Simulation summary

Calculations on ZnWN2 (space group P63/mmc) with PET-OMAD-S (machine-learned potential) yield a lowest optical phonon at the zone centre (negative if imaginary) of 38.15 cm⁻¹.
Calculations on thallium tin triiodide (TlSnI3) (space group R-3) with r2SCAN+rVV10 yield a lowest optical phonon at the zone centre (negative if imaginary) of 18.81 cm⁻¹.